Computed values

cadmium germanium phosphide [R3m, #160] / optB86b-vdW / cell volume V (hexagonal axes): 282.7 Å³ / number of atoms in the cell: 12
CrSnF6 [P-1] / r²SCAN / unit-cell volume (Z = 1): 114.4 Å³